{"formula": "tetragonal RuTi5", "sg": "P4/mmm", "xc": "DFT-r2SCAN", "cell volume (6 atoms) [Å³]": 98.34}
{"formula": "rhombohedral CdSnTe2", "sg": "R-3m", "xc": "DFT-PBEsol", "volume of the unit cell (hexagonal axes) [Å³]": 344.2, "number of atoms in the cell": 12}
{"formula": "tetragonal Ru3Nb2Al", "sg": "P4/mmm", "xc": "DFT-HSE06", "volume of the unit cell [Å³]": 88.55, "number of atoms in the cell": 6, "volume per atom [Å³]": 14.76}
{"formula": "Nb6Rh5Ir", "sg": "Immm", "xc": "DFT-r2SCAN", "volume of the conventional unit cell [Å³]": 375.8, "number of atoms in the cell": 24}
{"formula": "CaAl2Si2-type Mg2BaAs2", "xc": "DFT-PBEsol", "unit cell volume [Å³]": 132.1, "number of atoms in the cell": 5}
{"formula": "tetragonal In4HgTe3", "sg": "I4/mcm", "xc": "r2SCAN+rVV10", "unit cell volume [Å³]": 908.5, "number of atoms in the cell": 32}
{"formula": "monoclinic LiO8", "sg": "C2/m", "xc": "BEEF-vdW", "unit cell volume [Å³]": 199.8, "number of atoms in the cell": 18}
{"formula": "cubic CoSbS", "sg": "P2_13", "xc": "PET-OMat-S+D3(BJ) (machine-learned potential)", "unit-cell volume [Å³]": 191.7, "number of atoms in the cell": 12}
{"formula": "hexagonal FeSc2O3S", "sg": "P-6m2", "xc": "DFT-PBEsol", "cell volume V [Å³]": 99.76, "number of formula units Z": 1, "volume per atom [Å³]": 14.25}
{"formula": "triclinic BaVO6I", "sg": "P1", "xc": "DFT-r2SCAN", "unit cell volume (Z = 1) [Å³]": 143.5, "volume per atom [Å³]": 15.94}
{"formula": "hexagonal BeKP", "sg": "P-6m2", "xc": "DFT-r2SCAN", "volume of the unit cell [Å³]": 62.28, "number of atoms in the cell": 3}
{"formula": "hexagonal MoHfN2", "sg": "P-6m2", "xc": "PET-OMat-S (machine-learned potential)", "unit cell volume (Z = 1) [Å³]": 43.70}
{"formula": "rhombohedral RuHgP2", "sg": "R3m", "xc": "DFT-r2SCAN", "cell volume V (hexagonal axes, Z = 3) [Å³]": 248.2, "volume per atom [Å³]": 20.69}
{"formula": "rhombohedral SnCuNa2Cl6", "sg": "R3", "xc": "DFT-PBEsol", "unit-cell volume (hexagonal axes, 30 atoms) [Å³]": 703.8}
{"formula": "orthorhombic CuPd2Sb", "sg": "Immm", "xc": "DFT-PBEsol", "conventional cell volume (8 atoms) [Å³]": 123.4}
{"formula": "tetragonal Ba3AsClBr2", "sg": "P4/mmm", "xc": "DFT-r2SCAN", "unit cell volume [Å³]": 282.9, "number of atoms in the cell": 7}
{"formula": "λ-Ta2O5", "xc": "DFT-r2SCAN", "conventional cell volume (Z = 2) [Å³]": 172.3}
{"formula": "cubic ZnPt2Sc", "sg": "Fm-3m", "xc": "DFT-r2SCAN", "unit cell volume (Z = 4) [Å³]": 253.6}
{"formula": "monoclinic Ga5P3As2", "sg": "C2", "xc": "DFT-PBEsol", "cell volume [Å³]": 421.6, "number of formula units Z": 2}
{"formula": "rhombohedral CdPbLi2Br6", "sg": "R3", "xc": "r2SCAN+rVV10", "cell volume (hexagonal axes, 30 atoms) [Å³]": 817.5}
{"formula": "yavapaiite-type BaMoP2O8", "xc": "r2SCAN+U", "cell volume (Z = 2) [Å³]": 340.1}
{"formula": "monoclinic PNH2F2", "sg": "P2_1/m", "xc": "r2SCAN+D4", "cell volume V [Å³]": 148.3, "number of atoms in the cell": 12}
{"formula": "cubic ordered Zn0.5Cd0.5In2O4", "sg": "F-43m", "xc": "PBE+D3(BJ)", "conventional cell volume [Å³]": 770.3, "number of atoms in the cell": 56}
{"formula": "rhombohedral GaCdSbS", "sg": "R3m", "xc": "HSE06+D3", "unit cell volume (hexagonal axes, Z = 3) [Å³]": 313.3}
{"formula": "KLi2Cu3P2", "sg": "R-3m", "xc": "DFT-PBEsol", "volume of the conventional unit cell (hexagonal axes, Z = 3) [Å³]": 407.9}
{"formula": "orthorhombic SnInAg4Sb2", "sg": "Pmm2", "xc": "PET-MAD-S 1.6 (machine-learned potential)", "unit cell volume (8 atoms) [Å³]": 181.0}
{"formula": "spinel Ni2GeO4", "xc": "DFT-HSE06", "unit cell volume (Z = 8) [Å³]": 557.1, "volume per atom [Å³]": 9.948}
{"formula": "ZrHg3", "sg": "Pm-3m", "xc": "r2SCAN+rVV10", "unit cell volume [Å³]": 85.05, "number of formula units Z": 1}
{"formula": "trigonal Ge2S3I2", "sg": "P-3", "xc": "r2SCAN+rVV10", "unit-cell volume (Z = 4) [Å³]": 914.5}
{"formula": "Ge5SnS5Te", "sg": "P3m1", "xc": "DFT-HSE06", "remark": "doubtful: it relaxed to a cell whose proportions differ from the given one's by over 8%", "cell volume V [Å³]": 305.8, "number of formula units Z": 1}
{"formula": "CoNi", "sg": "Pm-3m", "xc": "DFT-HSE06", "volume of the unit cell (2 atoms) [Å³]": 22.98, "volume per atom [Å³]": 11.49}
{"formula": "La3HfSb5", "sg": "P63/mcm", "xc": "r2SCAN+rVV10", "volume of the unit cell [Å³]": 509.6, "number of formula units Z": 2}